DFT results

## Fm-3m Ag (110)/P-3m1 SrZn2P2 (0001) stack, lattice match 3
r²SCAN+rVV10 results
remark: this method failed a lab check: work of separation
work of separation: 1.24 J/m²

## Tl2P2S6 [Immm, #71]
r²SCAN results
rms displacement along one axis at 298 K (Tl): 0.219 Å
rms displacement along one axis at 298 K (P): 0.138 Å
rms displacement along one axis at 298 K (S): 0.169 Å